DFT results

formula	space group	system	functional	remark	result	lab value
AgZnPO₄	I4̄	-	r2SCAN with spin–orbit coupling	-	hole-band spin splitting 53 meV; SOC-induced conduction-band spin splitting 0.00 meV	-
Pd₂SnGe	Pmn2₁	-	DFT-r2SCAN	-	elastic stiffness constant C11 134 GPa; elastic stiffness constant C12 120 GPa; elastic stiffness constant C13 107 GPa; elastic stiffness constant C22 168 GPa; elastic stiffness constant C23 96.7 GPa; elastic stiffness constant C33 161 GPa	-
Ba₂Zn₃Ga₅	P4̄m2	-	DFT-r2SCAN	metallic, and in good metals electrons carry most of the heat	Pugh ratio (K/G) 1.77; P-wave velocity V_P 3.86 km/s; S-wave velocity V_S 2.19 km/s; mean sound velocity v_m 2.44 km/s; Debye temperature 259 K; minimum lattice thermal conductivity 0.58 W/m·K	-
Ti2FeRh5B2	P4/mbm	Cu substituting for Rh (14-fold site), 1 in 20	DFT-HSE06	doubtful: it includes the strain energy of another functional's geometry	substitution energy 1.7 eV	-
Y₃Mn₂Ga₉	Immm	-	DFT-r2SCAN	-	elastic stiffness constant C44 72.8 GPa; elastic stiffness constant C55 66.3 GPa; elastic stiffness constant C66 78.4 GPa	-
monoclinic Ga₂Se₃	-	-	r2SCAN+D4	-	formation enthalpy -0.7 eV/atom	Ga2Se3 (phase not stated): formation enthalpy -405.85 kJ/mol (298 K)
TiCo₃Ga₄	P4/mmm	-	DFT-r2SCAN	-	min. optical phonon freq. at Γ (imag. as negative) 92.64 1/cm	-
LaNiAuSi2	I-4m2	-	DFT-r2SCAN	-	magnitude of C_Q(Ni) 0.880 MHz; Ni NQR frequency ν_NQR (highest line) 0.440 MHz; zz component of the Si electric-field-gradient tensor in its principal axis system 1.59 ×10²¹ V/m²	-
RhPtZn	Cm	-	DFT-r2SCAN	-	Rh-4d N(E_F) per eV per Rh atom 0.90; Pt-5d N(E_F) per eV per Pt atom 0.43; Zn-3d N(E_F) per eV per Zn atom 0.009	-
silver (001)/barium fluoride (110) interface	-	-	r2SCAN+rVV10	this method failed a lab check: a work of adhesion's change between two substrates	work of separation W_sep 0.35 J m-2; interfacial work of adhesion (bounded above by 2γ of the metal) 0.35 J m-2; angle of contact 137 deg	-
Sr2RhGa	R3m	-	MACE-MPA-0 (machine-learned potential)	without LO-TO splitting	ω_max(Γ) 194 1/cm	-
RbAgBrF	P6̄m2	-	r2SCAN+rVV10	-	E_hull 32 meV atom⁻¹; atomisation energy per atom 3.24 eV/atom; D_calc 5.17 g/cc	-
Ni₁₀SnSiSe₄	Cmmm	-	r2SCAN+rVV10	-	formation enthalpy -0.3 eV/atom	-
BaSi₆N₈	Imm2	-	the Bethe-Salpeter equation for an X-ray absorption spectrum (on r2SCAN's bands)	at one of N's 3 sites	Bethe–Salpeter N 1s photoabsorption cross section at the lowest-energy peak 2.24 Mb	-
CaZnGe₂N₄	I4̄	-	DFT-r2SCAN	-	Pugh ratio (K/G) 2.40; P-wave velocity V_P 6.59 km/s; S-wave velocity V_S 3.41 km/s; mean sound velocity v_m 3.82 km/s; Debye temperature 491 K; minimum lattice thermal conductivity 1.4 W/m·K	-
(001) ScGa₇N₈ surface	Cm	outermost layer ScGaN₂, subsurface Ga₂N₂, from the bulk band edges	DFT-r2SCAN	-	surface ionization potential 4.4 eV	-
LaAgNiZn	R3m	lattice parameters set to LaRhNiZn values	DFT (LDA)	-	theoretical band gap 0.0 eV	-
EuSbO2I	Cmcm	-	DFT-r2SCAN	-	E_hull 0.0 meV atom⁻¹; atomisation energy per atom 4.35 eV/atom; D_calc 6.56 g/cc; SOC-corrected formation energy -2.001 eV/atom	-
KPb₂UBr₈	P2/m	-	r2SCAN+U shifted to the HSE06 gap	-	theoretical onset energy in excess of the band gap E_g 0.25 eV; photon energy at which the direct absorption coefficient reaches 10 μm⁻¹ 4.63 eV; absorption coefficient at 589 nm from direct transitions 0.00 per μm; η_max of an ideal 0.5 μm thick solar cell (direct transitions only) 13.1 %	-
Au₂CuAl	C2/m	-	DFT-r2SCAN	-	optical reflectivity R at 450 nm 55 %; optical reflectivity R at 550 nm 57 %; optical reflectivity R at 633 nm 67 %; optical reflectivity R at 650 nm 68 %	-
BaYAgSe₃	Cmcm	silver on the barium site (Ag(Ba)), under the most favorable growth conditions for the defect	r2SCAN+rVV10 with HSE06 band edges	-	formation energy with the Fermi level at midgap 0.47 eV	-
Mg₄Cu₂Ga₃	C2/m	-	DFT-r2SCAN	-	incompressibility 64 GPa	-
CuNi₂Se₄	Fd3̄m	-	r2SCAN with spin–orbit coupling	-	orbital moment μ_L of Ni for spins parallel to the a axis 0.034 Bohr magnetons	-
Cs3PbBi2	Ibam	-	r2SCAN+rVV10	-	absorption cross section per particle volume (C_abs/V) for a small sphere immersed in water, 400 to 700 nm 16 μm²/μm³; absorption cross section per particle volume (C_abs/V) for a small sphere immersed in water, 700 to 1350 nm 5.3 μm²/μm³	-